First-principles data

Crystal; Symmetry; Theory; Remark; Result
Au₅Mn₂Sb; I4/mmm, #139; vdW-DF-cx; -; total magnetic moment per formula unit 0.00 μB
elpasolite K₂NaCuF₆; -; SCAN; other calculations of this phase find no net moment; magnetic moment 2.0 μB per formula unit
CoPtAgCu; Pmm2, #25; r2SCAN+rVV10; another spin order may be lower; magnetic moment per formula unit 2.25 μB
Sc₄ZrV₂Fe₈; I4₁/a, #88; r²SCAN; -; magnetic moment per formula unit 9.74 μB
PbMn₂F₆; P3̄1m, #162; PBEsol+SOC; other calculations of this phase find no net moment; total spin moment 10.00 μB per formula unit
Li2ZnGe3; Pmn21; r²SCAN; -; magnetic moment 0.00 μB/formula unit
β-GaO(OH); Pmn2₁, #31; r²SCAN; -; total magnetization 0.00 μB per formula unit
PdBiSb; P213; r²SCAN; -; magnetic moment per formula unit 0.00 μB
L21 Fe₂MnGa; -; HSE12s; not the ground state; total magnetic moment 10.95 μB per formula unit
La₂FeAlO₆; I4/m, #87; r²SCAN; not the ground state; total magnetic moment 5.0 μB per formula unit
HgCd2Te3; Cc; r²SCAN; -; total magnetic moment per formula unit 0.00 μB
Co₂Ni₃In; Cmmm, #65; r²SCAN; the magnetic order is undecided; magnetic moment 5.1 μB per formula unit
WO₂Br₂; Cc, #9; r2SCAN+rVV10; -; total magnetic moment per formula unit 0.00 μB
LiCaBi; Pnma, #62; r²SCAN; -; net magnetic moment 0.00 μB per formula unit
Hf₆Nb₂Mn₁₁; P6̄m2, #187; r²SCAN; the magnetic order is undecided; magnetic moment per formula unit 2.14 μB
Rb₂BiTaO₆; Fm3̄m, #225; HSE06; -; total spin moment per formula unit 0.00 μB